Calculated properties

PBEsol + SOC run on SrPt3Al2 (space group P6/mmm) finished: electron-phonon coupling strength = 0.26, proportion of the total e-ph coupling strength λ carried by the three lowest-lying branches = 39 %, Tc = 0.00 K, superconducting Tc from anisotropic theory = 0.00 K, renormalized Sommerfeld coefficient γ0(1 + λep) = 4.5 mJ/(K² mol of formula units), DOS at EF summed over both spin channels = 0.25 per eV per atom
DFT (r2SCAN) run on SrCa2F6 (space group I4/mmm), T/K = 600 finished: phonon frequency below which 50% of the heat is carried = 85 cm^-1, phonon frequency below which 90% of the heat is carried = 246 cm^-1
r2SCAN + SOC run on MnRh2Ir (space group I4/mmm) finished: mL(Ir) with spins along the c direction = 0.097 μ_B, orbital contribution to the Ir magnetic moment with spins oriented along the a axis = 0.098 μ_B
DFT (r2SCAN) run on Ca8Mg2Al (space group Imm2) finished: L* (CIELAB colour) = 84, a* coordinate in CIELAB color space = 0.00, colour coordinate b* = 1, CIELAB chroma C* = 1
DFT (PBEsol) run on CaPbS2 (space group R-3m) finished: static k value = 26.6
r2SCAN+rVV10 run on Ge2Te3 (space group C2/m) finished: volume = 35.3 Å^3/atom
DFT (r2SCAN) run on Zr3Ni2Ge4 (space group C2/m) finished: unscreened Drude plasma energy = 2.82 eV, minimum Drude plasma frequency over polarization directions = 2.57 eV, lowest plasmon excitation energy = 17.84 eV, solar absorptance αs (opaque) = 46 %, luminous transmittance of a 10 nm thick film = 23 %, hyperbolic bandwidth = 0.00 eV
DFT (r2SCAN) run on YAg2 (space group I4/mmm) finished: plasma energy ħω_p = 4.6 eV, RMS Fermi speed = 0.66 ×10⁶ m/s, electron–phonon coupling-weighted log-average phonon energy ħω_log = 11 meV, Allen–Dynes root-mean-square phonon frequency ω2 = 14 meV, λ⟨ω²⟩ = 36 meV², phonon energy at which the cumulative electron-phonon coupling λ(ω) reaches half its total = 11 meV